two-layer pseudowollastonite (CaSiO3) (C2/c) by DFT-r2SCAN → net magnetization 0.00 μB per atom
(100) Rh2O3(II)-type diiron trioxide surface, 6.9 Å film by DFT-r2SCAN → net magnetization 1.88 μB per atom
Ag$_{3}$TaTe$_{4}$ (P$\bar{4}$3m, No. 215) by DFT-r2SCAN → net magnetization 0.00 μB per atom
RbKRuBr6 (C2) by r2SCAN+rVV10 → net magnetization 0.00 μB per atom
V4Fe3Co3Al2 (I4/mmm) by DFT-r2SCAN (remark: doubtful) → net magnetization 0.41 μB per atom
AmS$_{3}$ (P2$_{1}$/m, No. 11) by r2SCAN+rVV10 → net magnetization 0.00 μB per atom
Al$_{2}$Co$_{5}$Ti$_{3}$ (P4/mmm, No. 123) by DFT-r2SCAN → net magnetization 0.32 μB per atom
Co$_{2}$FePt$_{5}$ (Cmmm, No. 65) by BEEF-vdW → net magnetization 1.05 μB per atom
CuFrS$_{3}$Y (Cmcm, No. 63) by r2SCAN+rVV10 → net magnetization 0.00 μB per atom
Pt2Te (P63/mmc) by DFT-r2SCAN → net magnetization 0.00 μB per atom
CdLi$_{2}$S$_{4}$Sn (Pmn2$_{1}$, No. 31) by DFT-HSE06 → net magnetization 0.00 μB per atom
Sr3MnNi2O9 (P-3m1) by DFT-r2SCAN → net magnetization 0.38 μB per atom
tetragonal Al3CuCoIr (P4mm) by DFT-r2SCAN → net magnetization 0.08 μB per atom
CoNiP (F$\bar{4}$3m, No. 216) by DFT-r2SCAN → net magnetization 0.00 μB per atom
LiAsSe2 (R-3m) by r2SCAN+rVV10 → net magnetization 0.00 μB per atom
BEuPd$_{3}$ (Pm$\bar{3}$m, No. 221) by DFT-r2SCAN → net magnetization 1.36 μB per atom
B2 RhSc by r2SCAN+rVV10 → net magnetization 0.00 μB per atom
MgMn$_{2}$SeTe$_{2}$ (Immm, No. 71) by DFT-PBEsol (remark: not the ground state) → net magnetization 1.56 μB per atom
Cr$_{3}$F$_{9}$Rb (P6/mmm, No. 191) by r2SCAN+U → net magnetization 0.77 μB per atom
NiPt$_{5}$ (C2/m, No. 12) by DFT-r2SCAN → net magnetization 0.50 μB per atom
BaCoOS (P2$_{1}$/m, No. 11) by r2SCAN+rVV10 → net magnetization 0.00 μB per atom
GaNiTi (P$\bar{6}$2m, No. 189) by DFT-r2SCAN → net magnetization 0.12 μB per atom
cobalt triantimonide skutterudite by DFT-r2SCAN → net magnetization 0.00 μB per atom
LaMnBi (P21/m) by r2SCAN+rVV10 → net magnetization 0.00 μB per atom
Nb2Fe3Zn (R-3m) by DFT-r2SCAN → net magnetization 0.00 μB per atom
CoLa$_{5}$S$_{4}$ (I4/m, No. 87) by DFT-r2SCAN → net magnetization 0.00 μB per atom
dipalladium silicide (P$\bar{6}$2m, No. 189) by SCAN → net magnetization 0.00 μB per atom
(110) CrO$_{4}$Pd surface (I4$_{1}$md, No. 109), 6.7 Å film by MGGAC → net magnetization 0.11 μB per atom
InSSc$_{2}$ (R$\bar{3}$m, No. 166) by DFT-r2SCAN → net magnetization 0.00 μB per atom
TaTiMn4B2 (C2/m), 2 + 2 superlattice by DFT-r2SCAN → net magnetization 0.49 μB per atom
ferric antimonate (C2, No. 5) by DFT-HSE06 → net magnetization 0.00 μB per atom
Al5O6(BO3) (Cmc21) by DFT-HSE06 → net magnetization 0.00 μB per atom